Calculated properties

PBEsol predicts that Ca2PbTiO6 (space group Pmn21) has a unit cell volume of 490.4 Å³ and a number of atoms in the cell of 40.